Calculated properties

- niobium(IV) telluride (NbTe2) (R3m): PBEsol+DMFT electronic specific heat coefficient 9.072 mJ/(mol K²) [observed: NbTe2 (C2/m): Sommerfeld coefficient 3 mJ/(mol K²)]
- Sc2RhZn (Fm-3m): PBEsol+DMFT electronic specific heat coefficient 6.028 mJ/(mol K²)